1. NbPtIn (space group F-43m): SCAN calculated direct band gap 0.941 eV